DFT results

At the DFT-PBEsol level, TiWTaC3 (P3m1) shows a unit cell volume of 62.10 Å³, a number of formula units Z of 1 and a volume per atom of 10.35 Å³.

At the DFT (LDA) level, BaCa3O4 (P4/mmm) shows a conventional cell volume of 121.4 Å³, a number of formula units Z of 1 and a volume per atom of 15.17 Å³.

At the r2SCAN+rVV10 level, Sc3SnO (Cmcm) shows a cell volume of 354.4 Å³ and a number of formula units Z of 4.

According to DFT-PBEsol, Y2ZrCo2 (Immm) has a unit-cell volume of 196.5 Å³, a number of atoms in the cell of 10 and a volume per atom of 19.65 Å³.

According to hybrid DFT (HSE06), Ca3WO6 (P21/c) has a volume of the unit cell (20 atoms) of 257.2 Å³.

According to DFT (LDA), AuGaF4 (Cmmm) has a cell volume of 164.2 Å³ and a number of formula units Z of 2.

At the DFT-PBEsol level, LiAsP2O7 (P21) shows a volume of the conventional unit cell of 294.6 Å³, a number of atoms in the cell of 22 and a volume per atom of 13.39 Å³.

According to PET-MAD-S 1.6 (machine-learned potential), Ga2AlAs3 (P63mc) has a unit cell volume (12 atoms) of 274.5 Å³ and a volume per atom of 22.87 Å³.

At the r2SCAN+U level, ZnMn2O4 (I41/amd) shows a cell volume of 303.2 Å³ and a number of atoms in the cell of 28.

At the DFT (LDA) level, MgCdSe2 (P63mc) shows a unit cell volume (8 atoms) of 213.9 Å³.

At the r2SCAN+U level, YFe(BO3)2 (R32) shows a volume of the conventional unit cell (hexagonal axes, Z = 6) of 623.4 Å³.

At the DFT (r2SCAN) level, RbAlW2O8 (P-3m1) shows a unit cell volume (Z = 1) of 201.5 Å³ and a volume per atom of 16.79 Å³.

According to PET-OMAD-S (machine-learned potential), Ga2S3 (R-3c) has a cell volume (hexagonal axes, Z = 6) of 539.8 Å³ and a volume per atom of 17.99 Å³.

At the DFT (r2SCAN) level, NaLiBa2H6 (Fm-3m) shows a volume of the conventional unit cell (40 atoms) of 556.0 Å³.

According to hybrid DFT (HSE06), HgCd3GeTe6 (P21) has a cell volume V of 776.2 Å³, a number of formula units Z of 2 and a volume per atom of 35.28 Å³.

According to BEEF-vdW, D019 Ni3Sn has a conventional cell volume of 105.4 Å³, a number of atoms in the cell of 8 and a volume per atom of 13.18 Å³.

At the DFT-PBEsol level, AgCd2InSe4 (Cm) shows a unit cell volume of 444.4 Å³ and a number of formula units Z of 2.

At the hybrid DFT (HSE06) level, NbMo4Pt2Cu (P-4m2) shows a volume of the unit cell of 121.3 Å³ and a number of atoms in the cell of 8.

According to hybrid DFT (HSE06), Cu2MnGeSe4 (Pmn21) has a unit-cell volume (16 atoms) of 365.1 Å³ and a volume per atom of 22.82 Å³.

At the HSE12 level, Zr2AuCu (I4/mmm) shows a volume of the unit cell of 148.7 Å³ and a number of formula units Z of 2.

At the GAM level, HgMgZnS3 (Cm) shows a unit cell volume of 570.9 Å³ and a number of formula units Z of 4.

At the rVV10 level, Pb4AtI7 (Cm) shows a unit cell volume of 1035 Å³ and a number of atoms in the cell of 24.

According to DFT-PBEsol, ZnSbAsO (P4/nmm) has a unit cell volume (8 atoms) of 133.6 Å³ and a volume per atom of 16.70 Å³.

According to r2SCAN+D3(BJ), HfTiSe2Te2 (Pm) has a conventional cell volume of 157.4 Å³ and a number of atoms in the cell of 6.

At the DFT (LDA) level, Pb3SnSeTe3 (P4/mmm) shows a volume of the conventional unit cell of 243.7 Å³, a number of formula units Z of 1 and a volume per atom of 30.46 Å³.

According to DFT (r2SCAN), Ba3Lu4O9 (R32) has a unit cell volume (hexagonal axes) of 775.9 Å³ and a number of formula units Z of 3.

According to r2SCAN+rVV10, KMgInP2 (C2/m) has a cell volume V of 542.8 Å³, a number of formula units Z of 4 and a volume per atom of 27.14 Å³.

At the r2SCAN+rVV10 level, Ca4SiI4 (C2/m) shows a cell volume V (Z = 2) of 624.8 Å³.

At the DFT-PBEsol level, MgHg2ZnSe4 (Fmm2) shows a volume of the conventional unit cell (32 atoms) of 847.7 Å³.

At the DFT (r2SCAN) level, MgS2 (Pa-3) shows a cell volume V of 227.9 Å³ and a number of formula units Z of 4.

According to MACE-MPA-0 (machine-learned potential), Hf4SnO10 (C2/m) has a unit cell volume (30 atoms) of 328.5 Å³.

At the DFT (LDA) level, Ba3STe2 (I4/mmm) shows a unit-cell volume (Z = 2) of 450.2 Å³.